crystal	space group	functional	E above hull [meV/atom]	cohesive energy [eV atom⁻¹]	D(EF) [per eV per atom]	unenhanced Sommerfeld coefficient γ [mJ/(mol K²)]	ρ_calc [g/cm^3]
Mg₉Ni₄In₁₁ intermetallic	Cmmm	DFT-r2SCAN	61	2.63	0.37	20.9	6.00